| formula | space group | case | functional | remark | result |
|---|---|---|---|---|---|
| (101)-oriented Cs6As2Se7 surface | #11 | - | HSE06, as a correction to r²SCAN+rVV10 | about 0.5 eV less on a face of like energy | surface IP (HSE06) 4.49 eV; EA (HSE06, most stable surface) 2.46 eV |
| LiTiO(AsO4) | #14 | (100) facet, against: Si | HSE06, as a correction to r²SCAN+rVV10 | - | surface IP (HSE06) 8.84 eV; surface HSE06 electron affinity 4.04 eV |
| (001)-oriented SbSe2 surface | #12 | - | HSE06, as a correction to r²SCAN+rVV10 | - | surface IP (HSE06) 5.07 eV; surface HSE06 electron affinity 3.88 eV |